First-principles data

Sc4Ir3Al16 in P4/mmm was studied in r²SCAN, where its unscreened plasma energy of the conduction electrons equals 2.79 eV, its lowest unscreened intraband plasma energy over electric-field directions equals 1.99 eV, its lowest plasmon energy equals 16.41 eV, its solar absorptivity of the opaque material equals 44 %, its VLT (10 nm film) equals 20 % and its bandwidth of hyperbolic dispersion equals 0.00 eV.
Au2SbSe in R-3m was studied in r²SCAN, where its σ_abs/V for a small spherical nanoparticle in water at λ = 400–700 nm equals 14 μm²/μm³ and its σ_abs/V for a small spherical nanoparticle in water at λ = 700–1350 nm equals 2.8 μm²/μm³.
the (20-21) hexagonal BeWN2 surface in P63mc was studied in r²SCAN (remark: may be polar), where its surface energy per unit area equals 2.64 J m⁻².
tetragonal Sc3Au2In in P4/mmm was studied in revTPSS (remark: doubtful: it includes the strain energy of another functional's geometry), where its heat of formation equals -0.68 eV per atom.